Simulation summary

GaPtIrFe [F-43m]; HSE06; computed band gap 0.0 eV
SrInAlGe2 [P3m1], (11-20) surface, 4.4 Å film; LDA; computed band gap 0.5 eV
Fe2CeGeO6 [C2/m]; r2SCAN+U; computed band gap 1.1 eV
ZnS2 [Pa-3]; HSE06; computed band gap 2.5 eV; vs observed: band gap 2.7 eV